BiInTeS2 (P21/m), self-trapped electron / r2SCAN+rVV10 (remark: no self-trapped carrier was found) / EST: 0.00 eV
monoclinic Zn2MoO4(TeO3) (P21), excess electron self-trapped as a small polaron / DFT (r2SCAN) / EST: 0.65 eV / level depth from the CBM (E_CBM − E): 1.51 eV / lattice deformation energy: 0.86 eV / hopping energy barrier E_hop: 0.28 eV
orthorhombic ordered Cd0.5Zn0.5S (Pmc21), self-localized hole / DFT (r2SCAN) (remark: no self-trapped carrier was found) / EST: 0.00 eV
O3-NaRhO2, self-localized hole / DFT (r2SCAN) / EST: 0.13 eV / Et − Ev: 0.32 eV / lattice deformation energy: 0.19 eV
SrSnO3 (Cmcm), self-trapped electron / DFT (r2SCAN) (remark: no self-trapped carrier was found) / EST: 0.00 eV
Mg5(BO3)3F (Pnma), self-trapped hole / DFT (r2SCAN) / EST: 0.96 eV / Et − Ev: 2.46 eV / lattice deformation energy: 1.50 eV / hopping energy barrier E_hop: 0.56 eV
tetragonal ordered Cd0.2Zn0.8O (I-4m2), excess electron self-trapped as a small polaron / DFT (r2SCAN) (remark: no self-trapped carrier was found) / EST: 0.00 eV
Mg2HgZnS4 (I-42m), self-trapped hole / DFT (r2SCAN) (remark: no self-trapped carrier was found) / EST: 0.00 eV
10H-SiC (P3m1), excess electron self-trapped as a small polaron / DFT (r2SCAN) (remark: no self-trapped carrier was found) / EST: 0.00 eV
I-Cu2WS4, excess electron self-trapped as a small polaron / r2SCAN+rVV10 (remark: no self-trapped carrier was found) / EST: 0.00 eV
monoclinic Cu2MgSiSeS3 (Cm), self-localized hole / DFT (r2SCAN) (remark: no self-trapped carrier was found) / EST: 0.00 eV
cubic Y2O3 (Ia-3), self-trapped hole / DFT (r2SCAN) / EST: 0.51 eV / Et − Ev: 1.51 eV / lattice deformation energy: 1.00 eV
cubic ordered Ga0.75Al0.25N (P-43m), self-localized hole / DFT (r2SCAN) (remark: no self-trapped carrier was found) / EST: 0.00 eV